DFT (PBEsol) run on Sc-Au-Cu-Zn compound Sc4AuCu2Zn [No. 166] finished: unit cell volume (hexagonal axes) = 421.0 Å³, number of atoms in the cell = 24